At the r2SCAN+U level, Dy2BiFeO7 (Imma) shows a formation energy from the elements of -2.56 eV per atom.